{"compound": "monoclinic C5H7NO", "space_group": "P21/c, monoclinic", "method": "r2SCAN+rVV10", "calculated energy band gap [eV]": 3.6}
{"compound": "tetragonal Cs2BaBr4", "space_group": "I-42d, tetragonal", "method": "PBEsol, with HSE06's band energies", "hole transport relaxation time τ_h [fs]": 1, "μ_p ∥ c (uniaxial crystal) [cm²/(V s)]": 2, "μ_h (best axis, full matrix elements) [cm²/(V s)]": 2, "magnitude of the Seebeck coefficient at a hole concentration of 10¹⁸ cm⁻³ in that model [μV/K]": 630, "hole density-of-states effective mass (HSE06 bands) [m_e]": 3.39, "in-plane (basal) mobility of electrons in a uniaxial crystal [cm²/(V s)]": 28}
{"compound": "rhombohedral Y2PtTe", "space_group": "R3m, rhombohedral", "method": "PBEsol", "remark": "without LO-TO splitting", "highest-frequency Γ mode without LO–TO splitting [cm⁻¹]": 191}
{"compound": "tetragonal V2CoPtH", "space_group": "P4/mmm, tetragonal", "method": "r²SCAN", "H 1s orbital occupancy per atom": 1.2, "occupied H 1s band center relative to the Fermi level [eV]": -8.20}
{"compound": "orthorhombic La2PtO4", "space_group": "Cmce, orthorhombic", "method": "HSE06", "Δn at 193 nm (HSE06 bands)": 0.126, "n(193 nm, HSE06)": 2.58}
{"compound": "a-Nb-Ti-Ta-Te-O (cation ratio Nb:Ti:Ta:Te = 19:12:6:63)", "method": "r2SCAN+rVV10", "remark": "a learned potential made the glass", "c_v (harmonic, 100 K) [J g⁻¹ K⁻¹]": 0.185, "c_v (harmonic, 150 K) [J g⁻¹ K⁻¹]": 0.264, "c_v (harmonic, 200 K) [J g⁻¹ K⁻¹]": 0.324, "c_v (harmonic, 250 K) [J g⁻¹ K⁻¹]": 0.368, "c_v (harmonic, 300 K) [J g⁻¹ K⁻¹]": 0.401, "c_v (harmonic, 400 K) [J g⁻¹ K⁻¹]": 0.444}
{"compound": "monoclinic La3AgFe4O12", "space_group": "Pm, monoclinic", "method": "r2SCAN+U", "crystal density [g/cm³]": 6.67}
{"compound": "trigonal NbSnPtS6", "space_group": "P3m1, trigonal", "method": "rev-vdW-DF2", "enthalpy of formation [eV per atom]": -0.7}
{"compound": "cubic TaIrCuAl", "space_group": "F-43m, cubic", "method": "r²SCAN", "enthalpy of formation [eV per atom]": -0.6}
{"compound": "β-silicon carbide", "system": "complex of an aluminum-on-silicon substitution and antisite carbon on the silicon sublattice", "method": "HSE06", "remark": "Al_Si(0) may not be converged", "pair binding energy (Fermi level at the valence band maximum, > 0 is attractive) [eV]": 0.25, "pair binding energy (neutral defects, > 0 is attractive) [eV]": 0.22}
{"compound": "monoclinic MoPAs", "space_group": "C2/m, monoclinic", "method": "r²SCAN", "density of states N(E) averaged over approximately E_F ± 0.4 eV [states/eV per atom]": 0.282}
{"compound": "tetragonal K5HBr4", "space_group": "I4/mmm, tetragonal", "method": "r2SCAN+rVV10 shifted to the HSE06 gap", "long-wavelength limit of the optical refractive index n_∞": 1.61, "high-frequency dielectric constant": 2.58, "n(589 nm)": 1.63, "long-wavelength birefringence": 0.005, "Δn at 589 nm": 0.007, "V-number": 30}
{"compound": "orthorhombic barium zinc fluoride (BaZnF4)", "space_group": "Cmc21, orthorhombic", "lab value": "refractive index = 1.517 (at 530 nm, along c)", "method": "r²SCAN", "high-frequency dielectric constant": 2.41, "ionic contribution to the dielectric constant": 9.70, "refractive index": 1.55, "double refraction": 0.032, "sub-bandgap reflectance": 0.047, "electronic part of the polarisability (α_el) [Å³ per formula unit]": 6.78}
{"compound": "beta-silver iodide", "lab value": "zone-centre LO phonon = 124 cm⁻¹ (β, single crystal, 80 K, A1, Raman)", "method": "r2SCAN+rVV10 and r2SCAN", "vibrational frequency with the highest IR intensity [cm⁻¹]": 104, "integrated intensity of the strongest infrared absorption band [km/mol]": 45.6, "total infrared absorption intensity [km/mol]": 69.9, "maximum polar LO phonon wavenumber [cm⁻¹]": 121}
{"compound": "tetragonal Sc3Ni2Hg", "space_group": "P4/mmm, tetragonal", "method": "SevenNet-l3i5 (machine-learned potential)", "elastic tensor component C44 [GPa]": 30.36, "isotropic Poisson ratio (VRH)": 0.368, "longitudinal wave velocity of the polycrystalline aggregate [km s⁻¹]": 4.408, "polycrystalline transverse sound velocity [km s⁻¹]": 2.012, "Debye temperature from elastic constants [K]": 257.7}
{"compound": "hexagonal YPt2Sn", "space_group": "P63/mmc, hexagonal", "system": "(0001) slab", "method": "r²SCAN", "surface formation energy [J m-2]": 1.4}